Simulation summary

* Ba4BiIn (space group C2/c, monoclinic): r2SCAN magnitude of the Bi quadrupole coupling constant 163 MHz, Bi NQR frequency ν_NQR (highest line) 26.7 MHz
* LiCuSe (space group F-43m), temperature: 300: Boltzmann equation in r²SCAN average frequency-normalised phonon broadening at room temperature at the r2SCAN level 5.9 %